Simulation summary

[PET-MAD-S 1.6+D3(BJ) (machine-learned potential)] Ga6Al2Se5S3 (space group P3m1): unit-cell volume = 372.2 Å³, number of formula units Z = 1
[RPBE] NaAgClBr (space group R3m): unit-cell volume (hexagonal axes) = 317.9 Å³, number of formula units Z = 3
[r2SCAN+rVV10] B2 Ba1 Bi1 Na1 O6 (space group P-1): unit-cell volume (Z = 2) = 299.0 Å³
[LDA] Al1 F1 S2 Sn1 (space group P4/mmm): unit-cell volume (Z = 1) = 82.72 Å³
[r2SCAN+U+rVV10] spinel MnRh2O4: unit-cell volume = 637.8 Å³, number of formula units Z = 8, volume per atom = 11.39 Å³
[rVV10] BiSbP2S2 (space group P1): unit-cell volume (6 atoms) = 164.6 Å³
[PBE] wurtzite indium antimonide: unit-cell volume (Z = 2) = 146.1 Å³, volume per atom = 36.52 Å³
[r2SCAN] Hf2 Pd3 Zr1 (space group Cmmm): unit-cell volume = 220.2 Å³, number of atoms in the cell = 12
[LDA] Ba3 Cd1 Zn2 (space group P-3m1): unit-cell volume (6 atoms) = 188.8 Å³
[MS-PBEl] Au2 Cd2 In1 Sn1 (space group P-4m2): unit-cell volume = 138.4 Å³, number of formula units Z = 1
[SevenNet-l3i5 (machine-learned potential)] paraelectric hexagonal YMnO3 (space group P63/mmc): unit-cell volume (Z = 2) = 130.4 Å³
[r2SCAN] Ba2 O1 P2 Sr2 (space group I4/mmm): unit-cell volume = 399.3 Å³, number of atoms in the cell = 14